1. crystalline Mo3Zr in contact with amorphous HfO2, interfacial oxygen 7 nm⁻²: r2SCAN with HSE06 band edges (remark: a learned potential made the glass; doubtful) p-type Schottky barrier height 3.832 eV